First-principles data

We ran Boltzmann equation in the hybrid HSE06 on AlMoO3 [P21/m] (temperature: 300) (remark: without scattering by spins) and found that its average lattice thermal conductivity at room temperature from the Boltzmann transport equation (HSE06) is 21.35 W/mK, its HSE06 Boltzmann-transport lattice thermal conductivity κl along the poorest-conducting direction at room temperature is 14.05 W/mK and its ratio of maximum to minimum directional lattice thermal conductivity at room temperature from the Boltzmann transport equation with HSE06 is 2.25.

We ran Boltzmann equation in the hybrid HSE06+D3 on W2Si3As3SeS3 [P-6, #174] (temperature: 300) and found that its average lattice thermal conductivity at room temperature from the Boltzmann transport equation (HSE06) is 42.33 W/mK, its HSE06 Boltzmann-transport lattice thermal conductivity κl along the poorest-conducting direction at room temperature is 2.91 W/mK, its ratio of maximum to minimum directional lattice thermal conductivity at room temperature from the Boltzmann transport equation with HSE06 is 21.34, its mode-averaged relative phonon linewidth ⟨Γ/ω⟩ (HSE06 + BTE, 300 K) is 0.20 % and its ratio of coherences' conductivity κC to total lattice thermal conductivity at room temperature (Boltzmann equation, HSE06) is 0.49 %.

When wurtzite BeTe [P63mc] (temperature: 300) is calculated with Boltzmann equation in the hybrid HSE06, the average lattice thermal conductivity at room temperature from the Boltzmann transport equation (HSE06) is 67.97 W/mK, the HSE06 Boltzmann-transport lattice thermal conductivity κl along the poorest-conducting direction at room temperature is 65.28 W/mK, the ratio of maximum to minimum directional lattice thermal conductivity at room temperature from the Boltzmann transport equation with HSE06 is 1.06, the mode-averaged relative phonon linewidth ⟨Γ/ω⟩ (HSE06 + BTE, 300 K) is 0.19 % and the ratio of coherences' conductivity κC to total lattice thermal conductivity at room temperature (Boltzmann equation, HSE06) is 0.03 %.